Simulation summary

The neutral sulfur vacancy in CrNb4S8 (space group P63/mmc) (site 4f at 1/3 2/3 0.12, S-rich) was studied in DFT (r2SCAN), where its formation energy equals 3.43 eV.
Neutral antisite indium on the arsenic sublattice (site 1 of 2) in As2In4NSb (space group R3m) (32-atom cell, from the pure elements) was studied in DFT (LDA) (remark: doubtful: it includes the strain energy of another functional's geometry), where its formation energy equals 1.53 eV.
Neutral interstitial nitrogen in Ba2Ge3Mg6 (space group P31m) (33-atom cell, from the pure elements) was studied in PET-OMAD-S (machine-learned potential), where its formation energy equals -1.24 eV.
Within hybrid DFT (HSE06), the neutral platinum vacancy in AuGa2Pt (space group P-3m1) (36-atom cell, from the pure elements) (remark: doubtful: it includes the strain energy of another functional's geometry) is found to have a formation energy of 1.85 eV.
The neutral oxygen vacancy in hafnium germanate (space group I41/a) (O-rich) was studied in DFT (r2SCAN), where its formation energy equals 4.49 eV.
A neutral native silver interstitial in AgCa4Mg (space group P4/mmm) (24-atom cell, from the pure elements) was studied in DFT (PBEsol), where its formation energy equals 0.21 eV.
Within r2SCAN+rVV10, a neutral F vacancy in GeTaF7 (space group P21) (site 2a at 0.38 0.98 0.4, F-rich) is found to have a formation energy of 5.18 eV.
Within DFT (PBEsol), a neutral Si vacancy (site 3 of 7) in Ge3Si13 (space group P1) (32-atom cell, Si-rich) is found to have a formation energy of 3.14 eV.